Computed values

C6H6NO8PrS (P-1, No. 2) was studied in r²SCAN+rVV10, where its isochoric heat capacity (50 K) equals 46 J/(mol K), its isochoric heat capacity (100 K) equals 115 J/(mol K), its isochoric heat capacity (200 K) equals 202 J/(mol K), its isochoric heat capacity (298 K) equals 271 J/(mol K), its isochoric heat capacity (600 K) equals 405 J/(mol K) and its isochoric heat capacity (1000 K) equals 478 J/(mol K).
Within r²SCAN+rVV10, RbS2Sm (R-3m, No. 166) is found to have an isochoric heat capacity (50 K) of 34.4 J/(mol K), an isochoric heat capacity (100 K) of 66.0 J/(mol K), an isochoric heat capacity (200 K) of 88.4 J/(mol K), an isochoric heat capacity (298 K) of 94.4 J/(mol K), an isochoric heat capacity (600 K) of 98.4 J/(mol K) and an isochoric heat capacity (1000 K) of 99.2 J/(mol K).